Calculated properties

Within r2SCANh, BaIrO3 (Pm-3m) is found to have an Ir spin moment of 0.46 Bohr magnetons.